r²SCAN gives Cu4Sc3Si4 [No. 71] a density ρ of 5.08 g/cm³, an E_hull (compound itself excluded from the hull) of -34 meV per atom, an energy of cohesion of 4.86 eV per atom and a density of states at the Fermi energy of 0.20 per eV per atom.
LDA predicts that SrCaAu2Pb2 [P-3m1] (on the lattice of SrCaAu2Sn2) has an electronic density of states near the Fermi level (within about 0.2 eV) of 0.330 states/eV per atom.
r²SCAN+SOC gives a neutral missing Si atom (v_Si) (next to 4 Si, 2 Ta and 2 Ti) in Ta2TiZrSi8 [No. 38] (36-atom supercell, referenced to the pure elements) (remark: doubtful: it includes the strain energy of another functional's geometry) a defect formation energy of 0.38 eV.
PBE0 gives NbSI2 [No. 5] (in the NbSBr2 lattice) a calculated Eg^dir of 2.411 eV.
r²SCAN predicts that AgSbAsO6 [No. 15] has a zz component of the Ag electric-field-gradient tensor in its principal axis system of -12.8 ×10²¹ V/m², a silver electric field gradient (EFG) asymmetry parameter of 0.22, a zz component of the Sb electric-field-gradient tensor in its principal axis system of 9.25 ×10²¹ V/m², an antimony electric field gradient (EFG) asymmetry parameter of 0.90, a magnitude of e²qQ/h at the Sb site of 121 MHz and a maximum antimony nuclear quadrupole resonance (NQR) frequency of 32.7 MHz.
r²SCAN predicts that Zn3Nb4Sc2C3 [No. 15] has an enthalpy of formation of -0.55 eV per atom.
r²SCAN with HSE06 band edges gives a Zr dopant on an Y site (Zr_Y) in YLa3O6 [No. 148] (3a site at (0, 0, 0)) (remark: further charges may be stable) a zero-phonon line (ZPL) for hole capture at q = 0 of 4.91 eV, a reorganisation energy λ for hole capture by a centre of charge 0 of 0.91 eV, an average phonon energy ⟨ħω⟩ for hole trapping at a defect of charge 0 of 64 meV, a Huang–Rhys factor S (lower bound, hole capture, q = 0) of 14.1, a ΔEb (classical, nonradiative hole capture, q = 0) of 4.42 eV and a photoluminescence peak energy for radiative recombination of a valence-band hole with the defect in charge state 0 of 4.00 eV.
r²SCAN gives the (100) face of Ag2SrBaSe2F2 [No. 99] (SrAgSeF-terminated, with BaAgSeF beneath, from the bulk band edges) a valence band maximum below the vacuum level of 4.59 eV.